r2SCAN+rVV10 gives rhombohedral RbLaSe2(10-14) with a B1 NaI(100) overlayer a work per unit area to separate the interface into two free surfaces of 0.524 J m⁻², a shortest interatomic distance across the interface of 2.95 Å and an interfacial dipole energy of 0.408 eV.

r2SCAN predicts that V6CS2 (C2/m, monoclinic) has an average atomic basin volume of vanadium from Bader analysis of 10.6 Å³, an average atomic basin volume of carbon from Bader analysis of 10.7 Å³ and an average atomic basin volume of sulfur from Bader analysis of 16.0 Å³.

GW (G0W0 from r2SCAN) predicts that NaSc3(H2PO3)6(HPO3)2 (P-1, triclinic) has a calculated Eg of 9.2 eV.

r2SCAN+rVV10 predicts that AgCd2GaSe4 (I-42m, tetragonal) (at a temperature of 300 K) has a frequency ω at which the normalized cumulative κL of 100 nm grains reaches 50% of 31 cm-1 and a frequency ω at which the normalized cumulative κL of 100 nm grains reaches 90% of 89 cm-1.

r2SCAN shifted to the HSE06 gap gives Na3ZrV2S6 (C2/m, monoclinic) an ion-clamped dielectric constant of 7.87.

r2SCAN+U gives NiP4O11 (nickel ultraphosphate) (P2_1/c, monoclinic) a minimum P–O interatomic distance of 1.46 Å and a minimum Ni–O interatomic distance of 2.00 Å.

r2SCAN predicts that Sr4O(SeO3)Se2 (Pm, monoclinic) (remark: signs depend on the cell's orientation) has a Pockels coefficient r42 of -2.72 pm/V, a Pockels coefficient r11 of -1.97 pm/V, a Pockels coefficient r23 of -1.36 pm/V, a Pockels coefficient r13 of 0.56 pm/V, a Pockels coefficient r33 of -0.47 pm/V and a Pockels coefficient r51 of -0.40 pm/V.

r2SCAN gives a Ta dopant on a Cr site in TiCr2 (Fd-3m, cubic) (1 in every 16 substituted) an average DOS within approximately ±0.4 eV of the Fermi level of 0.660 states/eV per atom.

r2SCAN on a learned potential's paths predicts that O diffusion via vacancies in 6H-SrIrO3 (C2/c, monoclinic) (path: the easiest) has a migration barrier of 1.82 eV.

r2SCAN predicts that Sc2Mg2Ag3Zn (P-4m2, tetragonal) has a N(EF) of 0.60 per eV per atom.

r2SCAN gives BaPt2CuZn4 (R-3m, rhombohedral) a plasma energy of 4.16 eV, a r.m.s. Fermi speed of 4.72 ×10⁵ m/s, a λ × ρ0 of 14.9 ×10⁻¹⁶ Ω m², a lowest plasma frequency ωp of 2.93 eV, a maximum plasma frequency of 4.65 eV and a best-axis ρλ of 12.0 ×10⁻¹⁶ Ω m².

LDA gives CaGe (Cmcm) a lowest zone-centre optic mode frequency (negative when imaginary) of 92.16 cm-1.

r2SCAN with spin–orbit coupling gives Nb2P4O15 (P-1, triclinic) a valence-band spin splitting of 0.00 meV, a linear spin-splitting coefficient for holes of 0.00 eV Å, a conduction-electron spin splitting of 0.00 meV and a conduction-band spin-splitting constant α of 0.00 eV Å.

r2SCAN with HSE06 band edges gives a La dopant on a Sr site in Sr2ZnMoO6 (I4/m, tetragonal) (under the most favorable growth conditions for the defect) (remark: further charges may be stable) a defect formation energy E^f for a mid-gap Fermi level of -1.14 eV.

r2SCAN+rVV10 predicts that ordered LiInSe1.5S0.5 (C2, monoclinic) has an electric field gradient Vzz at Li of -0.048 ×10²¹ V/m², a η of the EFG at Li of 0.49, an unsigned quadrupole coupling constant (QCC) of Li of 0.046 MHz, a frequency of the uppermost Li NQR line of 0.024 MHz, an electric field gradient Vzz at In of -0.56 ×10²¹ V/m² and a η of the EFG at In of 0.67.

r2SCAN+SOC gives the (110) facet of CuPtSb (F-43m, cubic) (12.9 Å thick film) an average DOS within approximately ±0.2 eV of the Fermi level of 0.461 states/eV per atom.

r2SCAN+rVV10 predicts that Eu11Zn6Sb12 (C2/m, monoclinic) has a net magnetization of 1.09 T and a DOS spin polarization at EF of 78 %.

r2SCAN predicts that CaFe2C2 (I4/mmm, tetragonal) (external pressure of 6 GPa) has an average DOS within approximately ±0.2 eV of the Fermi level of 0.514 states/eV per atom.

r2SCAN gives Na2U2SiO8F2 (I41/amd) an incompressibility of 78 GPa.

r2SCAN gives LaPd3PtB (P6/mmm, hexagonal) a ratio of absorption cross-section to particle volume for a small sphere suspended in water at wavelengths of 400 to 700 nm of 14 μm²/μm³ and a ratio of absorption cross-section to particle volume for a small sphere suspended in water at wavelengths of 700 to 1350 nm of 4.6 μm²/μm³.

HSE06 gives a Te dopant on a Se site in TiSn3S6Se2 (R-3m, rhombohedral) (1 in every 4 substituted) a calculated max. energy gap near EF of 0.778 eV and a calculated gap between the highest occupied and lowest unoccupied levels of 0.778 eV.

r2SCAN gives the (001) facet of CuMnHfS4 (Imma, orthorhombic) a workfunction of 5.6 eV.

r2SCAN predicts that amorphous As28Si6Se45S21 (remark: a learned potential made the glass) has a static dielectric constant of 9.05.

r2SCAN+rVV10 shifted to the HSE06 gap predicts that C22H30N2O12 (P-1, triclinic) has a n(0) of 1.71, an ion-clamped dielectric constant of 2.93, an optical constant n at 589 nm of 1.75, a birefringence Δn at long wavelengths of 0.316, a Δn at 589 nm of 0.368 and an Abbe number of 22.